[MACE-MPA-0 (machine-learned potential)] tetragonal GeSiO₄ [I-4]: cell volume = 195.3 Å³, number of formula units Z = 2
[MACE-MPA-0 (machine-learned potential)] tetragonal FeRh₄In₅ [P4/mmm]: conventional cell volume = 168.8 Å³, number of atoms in the cell = 10
[r2SCAN] hexagonal ordered Y₅Ge₁.₅Si₁.₅ [P-62m]: unit cell volume = 399.5 Å³, number of atoms in the cell = 16
[PET-OMAD-S (machine-learned potential)] cubic Li₄I₃Cl [Pm-3m]: unit cell volume = 189.6 Å³, number of formula units Z = 1
[r2SCAN] cubic ScAg₃C [Pm-3m]: cell volume (Z = 1) = 82.01 Å³
[r2SCAN] SmMnSi2 [Cmcm]: volume of the unit cell (16 atoms) = 287.2 Å³
[r2SCAN] hexagonal Sc₃Zr₂N [P6₃/mmc]: unit cell volume (12 atoms) = 237.7 Å³
[r²SCAN+rVV10] tetragonal InBi₂Te [P4/mmm]: unit-cell volume (4 atoms) = 127.9 Å³
[r²SCANh] monoclinic CsCa₈Ga₉Ta₂WSi₆O₄₂ [C2]: conventional cell volume = 1735 Å³, number of formula units Z = 2
[r2SCAN] hexagonal HfBe₂ [P6/mmm]: cell volume = 39.15 Å³, number of formula units Z = 1
[r2SCAN] tetragonal Cs₂Ba₃Mo₃Re₂O₂₀ [I-4]: volume of the conventional unit cell (60 atoms) = 1118 Å³
[r²SCAN+SOC] orthorhombic TaTi₂Mo₉ [Immm]: unit cell volume = 378.7 Å³, number of atoms in the cell = 24